DFT results

We ran the study of a defect in DD-RSH-CAM (in r²SCAN+rVV10's lattice) on a tellurium-site vacancy in GaKTe₂ (space group I4/mcm) and found that its DD-RSH-CAM donor transition level below the conduction band minimum is 0.86 eV and its DD-RSH-CAM energy separation between the deepest anion vacancy level and the nearer band edge is 0.86 eV.
When a native gallium interstitial in Ga₇InSb₈ (space group F-43m) is calculated with a hydrogen-like model (on r²SCAN+rVV10's band mass) (remark: a hydrogen-like estimate), the DD-RSH-CAM donor transition level below the conduction band minimum is 0.00 eV and the deepest defect level from the nearest band edge (DD-RSH-CAM) is 0.00 eV.